Compound; Symmetry; Method; Onset of direct absorption at 1 per μm [eV]; Calculated onset above band gap [eV]; Onset of direct absorption at 10 per μm [eV]; Direct absorption at 589 nm [per μm]; Efficiency of an ideal solar cell 0.5 μm thick by direct absorption [%]
Cs₄Pb₃F₁₀; #139; r2SCAN shifted to the HSE06 gap; 4.08; 0.01; 4.84; 0.00; 0.0